DFT results

[PBEsol] trigonal Mn3ZnTe4 (P-3m1): unit cell volume = 170.5 Å³, number of formula units Z = 1, volume per atom = 21.32 Å³
[r2SCAN] MnCo7Al6 (R-3): unit cell volume (hexagonal axes) = 476.3 Å³, number of atoms in the cell = 42
[BLYP] cubic CuTa (Pm-3m): unit cell volume = 31.44 Å³, number of atoms in the cell = 2
[PET-OMAD-S (machine-learned potential)] BaPtN (P42/mmc): unit cell volume (Z = 2) = 123.8 Å³
[PET-MAD-S 1.6 (machine-learned potential)] tetragonal TlAuPd2 (P4_2/mmc) (remark: doubtful: it relaxed to a cell whose proportions differ from the given one's by over 8%): unit cell volume (Z = 4) = 281.1 Å³, volume per atom = 17.57 Å³
[r2SCAN+D4] beta-dibarium titanate: unit cell volume (28 atoms) = 493.4 Å³, volume per atom = 17.62 Å³
[optPBE-vdW] BaHfPb2O6 (P4mm): unit cell volume (Z = 1) = 155.9 Å³, volume per atom = 15.59 Å³
[r2SCAN] BaLaCoS4 (I4mm): unit cell volume (14 atoms) = 319.5 Å³, volume per atom = 22.82 Å³